NaCu2AsSe4 [P-42m] was studied in PET-OMAD-S (machine-learned potential), where its unit cell volume (Z = 1) equals 187.6 Å³. YAg2Zn2 [C2/m] was studied in r²SCAN, where its unit cell volume equals 186.6 Å³ and its number of formula units Z equals 2. DyScHfRu3 [P4mm] was studied in GGA-PBEsol, where its unit cell volume (6 atoms) equals 101.9 Å³. ScCuZn2 [Fm-3m] was studied in r²SCAN, where its unit cell volume (16 atoms) equals 238.1 Å³. YLuCu4O8 [I-4] was studied in r²SCAN, where its unit cell volume (28 atoms) equals 300.0 Å³. Within r²SCAN, SnGe5SeTe5 [Pm] is found to have a unit cell volume (12 atoms) of 337.6 Å³. Within r2SCAN+U+rVV10, Fe10O11 [C2] is found to have a unit cell volume (Z = 2) of 444.4 Å³. CuPd2Sn [Fm-3m] was studied in r2SCAN-L, where its unit cell volume equals 251.5 Å³ and its number of atoms in the cell equals 16. Within HSE, Co4ZnAl3 [P4/mmm] is found to have a unit cell volume of 89.61 Å³ and a number of formula units Z of 1. hexagonal Li3Sb [P63/mmc] was studied in GGA-PBEsol, where its unit cell volume (Z = 2) equals 155.3 Å³. Within optB86b-vdW, Cu2Ag2Zn [I4/mmm] is found to have a unit cell volume (10 atoms) of 142.9 Å³. LiZnGe [P63mc] was studied in MACE-MPA-0 (machine-learned potential), where its unit cell volume (Z = 2) equals 100.3 Å³. Within r²SCAN, Mg2SeS [Pmc21] is found to have a unit cell volume (8 atoms) of 194.5 Å³. V2Ru3 [I4/mmm] was studied in PET-OMat-S (machine-learned potential), where its unit cell volume equals 138.5 Å³, its number of formula units Z equals 2 and its volume per atom equals 13.85 Å³. Within SevenNet-0+D3(BJ) (machine-learned potential), GaAl2BP4 [P3m1] is found to have a unit cell volume (Z = 1) of 142.1 Å³. LaYIn6 [P4/mmm] was studied in r²SCAN, where its unit cell volume (8 atoms) equals 206.5 Å³. orthorhombic PbBr2 was studied in GGA-PBEsol, where its unit cell volume equals 356.3 Å³ and its number of formula units Z equals 4. Within vdW-DF-cx, CaAuMnSi2 [I-4m2] is found to have a unit cell volume of 178.2 Å³, a number of atoms in the cell of 10 and a volume per atom of 17.82 Å³. Within PET-MAD-S 1.6 (machine-learned potential), SrBaZr2O6 [P4/mmm] is found to have a unit cell volume (10 atoms) of 145.3 Å³ and a volume per atom of 14.53 Å³. Sc3Zn2In [P4/mmm] was studied in PET-OMat-S (machine-learned potential), where its unit cell volume equals 120.5 Å³ and its number of atoms in the cell equals 6. SiGeC4N8 [P-43m] was studied in r²SCAN, where its unit cell volume equals 307.6 Å³, its number of formula units Z equals 1 and its volume per atom equals 21.97 Å³. TlAsO2 [C2/c] was studied in HSE06+D3, where its unit cell volume (Z = 4) equals 295.4 Å³ and its volume per atom equals 18.46 Å³. KCaBiI6 [P312] was studied in r2SCAN+SOC, where its unit cell volume equals 423.1 Å³, its number of atoms in the cell equals 9 and its volume per atom equals 47.01 Å³. Within GGA-PBEsol, TaNbO5 [Pmm2] is found to have a unit cell volume of 193.7 Å³ and a number of atoms in the cell of 14. RuIrCuAg [P4mm] was studied in PET-OMat-S (machine-learned potential), where its unit cell volume equals 58.24 Å³ and its number of formula units Z equals 1. Within r²SCAN, Ba2In3Ga5 [P-4m2] is found to have a unit cell volume (10 atoms) of 250.9 Å³. FeCoB2 [Pmn21] was studied in GGA-PBEsol, where its unit cell volume (Z = 2) equals 60.99 Å³. CsInF3 [Fm-3m] was studied in r²SCAN, where its unit cell volume equals 828.8 Å³ and its number of formula units Z equals 8. PbCaZnS3 [Cmcm] was studied in r²SCAN, where its unit cell volume (Z = 4) equals 562.4 Å³. Within r2SCAN+rVV10, BaCoGa [P21/m] is found to have a unit cell volume of 175.1 Å³ and a number of atoms in the cell of 6. Within r²SCAN, Ag2PdO2 [Immm] is found to have a unit cell volume (Z = 2) of 136.4 Å³ and a volume per atom of 13.64 Å³. MnRuO3(SO4) [P-1] was studied in r2SCAN+U+rVV10, where its unit cell volume equals 486.8 Å³, its number of formula units Z equals 4 and its volume per atom equals 12.17 Å³.